At the DFT-r2SCAN level, AsCuHfSi (No. 129) shows a mean linear thermal expansion (100 K) of 7.0 ppm/K, a mean linear thermal expansion (200 K) of 10.0 ppm/K, a mean linear thermal expansion (300 K) of 10.8 ppm/K, a mean linear thermal expansion (400 K) of 11.2 ppm/K, a mean linear thermal expansion (500 K) of 11.3 ppm/K and a mean linear thermal expansion (700 K) of 11.5 ppm/K.